DFT results

r²SCAN+rVV10 predicts that SnPbTe2 (space group P4/mmm, No. 123) has a cell volume (4 atoms) of 132.0 Å³.
r²SCAN+rVV10 predicts that IrCo3 (space group P-6m2, No. 187) has a cell volume (Z = 1) of 47.28 Å³.
DFT-r2SCAN predicts that TcH2 (space group Fm-3m) has a cell volume (Z = 4) of 80.52 Å³.
MACE-MPA-0 (machine-learned potential) predicts that Y5AsSe4 (space group Immm, No. 71) has a cell volume V of 484.6 Å³, a number of atoms in the cell of 20 and a volume per atom of 24.23 Å³.
DFT-PBEsol gives Si5GeN8 (space group R-3m) a cell volume V (hexagonal axes) of 360.1 Å³, a number of atoms in the cell of 42 and a volume per atom of 8.573 Å³.
DFT-r2SCAN gives Ag3Ba6N (space group P21/c, No. 14) a unit cell volume of 772.4 Å³ and a number of atoms in the cell of 20.
DFT-r2SCAN predicts that RhLiCs2F6 (space group Fm-3m, No. 225) has a unit-cell volume of 623.7 Å³ and a number of atoms in the cell of 40.
DFT-PBEsol predicts that rutile niobium dioxide has a unit cell volume (Z = 2) of 69.83 Å³.